Measurements on MgCr2O4 (Fd-3m) find a formation enthalpy of -426.3 kcal/mol (298 K). We ran PBE+U on MgCr2O4 (Cmcm) and found that its E_form is -2.5 eV per atom. We ran r2SCAN on monoclinic Sr3Ir2O7 (P2/c) and found that its E_form is -2.0 eV per atom.